DFT results

Calculations on Sr(111)/B-terminated TiB₂(0001) with r²SCAN+rVV10 yield a reversible work per unit area to separate the interface into two free surfaces of 3.33 J/m^2, a Wad (capped at 2γ_metal) of 0.86 J/m^2, a wetting angle of 0 degrees and an interfacial distance of 2.22 Å. With MACE-MPA-0 (machine-learned potential), we obtain for alpha-carbon monoxide in P2₁3 (remark: doubtful: it includes the strain energy of another functional's geometry) an E_form of -0.48 eV per atom.